Simulation summary

orthorhombic CuLa3Ge3 [Imm2, orthorhombic], biaxial ε∥ = -3%, (001) plane / PBEsol (remark: without LO-TO splitting) / highest Γ-point phonon frequency 255 cm-1
PrAgAl3 [I4mm] / HSE06 / total magnetic moment per atom 0.42 μB per atom
tetragonal AlGaCdSiAs4 [P-42_1m, tetragonal], (102)-oriented surface / r2SCAN / surface energy 0.71 J/m²
LaAgW2O8 [C2/m], (010) surface, ending in La over 2 O and W / r2SCAN / outward relaxation of surface La atoms relative to the slab center -0.57 Å
cubic CuPdMgGe [F-43m, cubic] / r2SCAN / DOS at the Fermi level 0.27 per eV per atom
cubic InCu2Pr [Fm-3m, cubic] / r2SCAN / bulk modulus B0 85 GPa
rhombohedral AuAgRh2Mg4 [R-3m, rhombohedral] / r2SCAN / mean atoms-in-molecules (AIM) basin volume for Mg 5.4 Å³ / mean atoms-in-molecules (AIM) basin volume for Rh 26.6 Å³ / mean atoms-in-molecules (AIM) basin volume for Ag 24.5 Å³ / mean atoms-in-molecules (AIM) basin volume for Au 28.0 Å³
triclinic WMgLu2O6 [P1, triclinic] / HSE06 / highest W on-site moment magnitude within atom-centered spheres 0.85 μ_B
orthorhombic Zr6FeCl14 [Cmce, orthorhombic] / r2SCAN+rVV10 / energy above the convex hull 0.0 meV per atom / cohesive energy of the solid 4.83 eV per atom / mass density 3.40 g cm⁻³
triclinic ZnMg3Si4As8 [P1, triclinic] / PET-MAD-S 1.6 (machine-learned potential) / transverse wave speed cT in a polycrystalline solid 2.961 km s⁻¹ / θD^el 344.7 K
tetragonal Mn3CrV2 [P4/mmm, tetragonal] / r2SCAN / nearest-neighbour V–Mn distance 2.58 Å / nearest-neighbour Cr–Mn distance 2.63 Å
monoclinic MgRbSbS3 [P2_1/m, monoclinic], 121Sb Mössbauer spectrum / r2SCAN+rVV10 / Sb isomer shift relative to InSb -6.72 mm/s / Sb Mössbauer quadrupole coupling constant e²qQ 10.29 mm/s / Vzz(Sb) -23.5 ×10²¹ V/m² / electric field gradient asymmetry η at the antimony nucleus 0.06
tetragonal Cr2MoW [P4/mmm, tetragonal] / r2SCAN / total magnetic moment per atom 0.07 μB per atom
MgAu2F8 [P21/c] / r2SCAN / electron density-of-states effective mass 7.1 m_0 / Nc at 300 K 4.7e+20 per cm³ / energy separation to the next conduction band 0.00 eV / hole mass 4.7 m_0 / valence band DOS mass 18 m_0 / Nv at 300 K 1.9e+21 per cm³
CaCu [Pnma] / r2SCAN / unscreened plasma energy of the conduction electrons 4.50 eV / minimum unscreened ħω_p over polarizations 3.59 eV / energy of the lowest-lying plasmon 8.91 eV / localized surface plasmon resonance quality factor −ε1/ε2 at 633 nm 1.0 / solar absorptance αs (opaque) 31 % / light transmittance τv of a 10 nm layer 44 %
orthorhombic Na2FrBS3 [Pmmn, orthorhombic] / r2SCAN+rVV10 shifted to the HSE06 gap / long-wavelength refractive index 1.94 / high-frequency dielectric constant 3.75 / refractive index at a wavelength of 589 nm 2.00 / long-wavelength birefringence 0.185 / double refraction for 589 nm light 0.217 / Abbe number Vd 21
orthorhombic Ca2PN3 [Cmce, orthorhombic] / r2SCAN / 11 component of the elastic stiffness tensor in Voigt notation 305 GPa / 12 component of the elastic stiffness tensor in Voigt notation 36.1 GPa / 13 component of the elastic stiffness tensor in Voigt notation 70.0 GPa / 22 component of the elastic stiffness tensor in Voigt notation 244 GPa / 23 component of the elastic stiffness tensor in Voigt notation 66.9 GPa / 33 component of the elastic stiffness tensor in Voigt notation 283 GPa
tetragonal Pd12Mg3Sc [P4/mmm, tetragonal] / r2SCAN / CIELAB lightness 80 / a* -2 / CIE 1976 b* coordinate -4 / C* 4
orthorhombic ZnPd2CaSr [Imm2, orthorhombic] / r2SCAN / shear elastic modulus 26.6 GPa / elastic modulus (E) 69.7 GPa / Poisson ratio 0.31 / mass density 5.96 g cm⁻³ / K 60.6 GPa / universal anisotropic index 0.35
tetragonal Ga5CuY [P4/mmm, tetragonal] / r2SCAN / unscreened plasma energy of the conduction electrons 6.47 eV / minimum unscreened ħω_p over polarizations 5.72 eV / energy of the lowest-lying plasmon 14.15 eV / localized surface plasmon resonance quality factor −ε1/ε2 at 633 nm 0.34 / solar absorptance αs (opaque) 27 % / light transmittance τv of a 10 nm layer 13 %
monoclinic TiCrF5 [C2/m, monoclinic] / r2SCAN+U / pressure derivative of the band gap -12.1 meV/GPa / calculated V(dE_g/dV) 0.68 eV / calculated direct band gap deformation potential ∂Eg,dir/∂ln V 0.62 eV / log-log slope of magnetic moment versus volume 0.07 / K 56.0 GPa
rhombohedral HfS2 [R-3m, rhombohedral] / rev-vdW-DF2 / lowest optical-branch frequency at the BZ center (negative for an imaginary mode) 141.6 cm-1
orthorhombic InGaAs2 [Pmc2_1, orthorhombic] / HSE06 / mass density 5.429 g cm⁻³ / average nearest-neighbor distance ⟨dNN⟩ 2.505 Å / lattice parameter a 4.145 Å / unit-cell edge length b 7.216 Å / cell parameter along the c axis 6.838 Å / average of the 4 shortest interatomic distances from the In site 2.629 Å
tetragonal SnAu2BaSi [P4/nmm, tetragonal] / r2SCAN / 11 component of the elastic stiffness tensor in Voigt notation 110 GPa / 12 component of the elastic stiffness tensor in Voigt notation 49.7 GPa / 13 component of the elastic stiffness tensor in Voigt notation 63.4 GPa / 33 component of the elastic stiffness tensor in Voigt notation 110 GPa / 44 component of the elastic stiffness tensor in Voigt notation 37.6 GPa / 66 component of the elastic stiffness tensor in Voigt notation 32.7 GPa
tetragonal Zn2PdMn [I4/mmm, tetragonal] / r2SCAN + SOC / m_orb(Pd) for M ∥ a 0.002 μ_B / local orbital moment on Pd for spin quantisation along the c axis 0.003 μ_B
AgNi3O2F6 [P-3m1] / r2SCAN+U / optical reflectivity R at 450 nm 10 % / optical reflectivity R at 550 nm 27 % / optical reflectivity R at 633 nm 30 % / optical reflectivity R at 650 nm 31 %
PbCd2HfO6 [P21/c], neutral O vacancy / r2SCAN / total magnetic moment change ΔM upon vacancy formation 0.00 μ_B
tetragonal Fe2SrC2 [I4/mmm, tetragonal] / r2SCAN / largest on-site spin moment (sphere-integrated) 1.32 μ_B
In0.3125Al0.6875N/In0.125Al0.875N on In0.3125Al0.6875N(0001) / HSE06 + SOC / CBM of the second layer relative to the first layer 0.805 eV / calculated Eg(first layer) 2.95 eV / calculated Eg(second layer) 4.10 eV
rhombohedral Hg4CdMg2Te7 [R3m, rhombohedral] / mTASK / CBM effective mass 0.06 m_0
trigonal NiPt2Ti3Si3 [P3m1, trigonal] / WC / calculated lowest direct bandgap 1.266 eV
monoclinic CuSeO3 [C2/m, monoclinic] / r2SCAN+rVV10 / energy above the convex hull 20 meV per atom / cohesive energy of the solid 3.89 eV per atom / mass density 4.60 g cm⁻³